Computed values

r²SCAN gives ReN in P$\bar{3}$m1 a cell volume of 81.36 Å³ and a number of atoms in the cell of 8.